formula & symmetry & system & method & HSE06 minimum direct CB1–CB2 splitting near the CBM [eV] & minimum vertical separation between the two lowest conduction bands near the CBM (HSE06, up to 5 eV) [eV] \\
\hline
Sr$_{6}$YAl(BO$_{3}$)$_{6}$ & R$\bar{3}$ & carriers: electrons & HSE06 hybrid DFT & 0.55 & 0.55 \\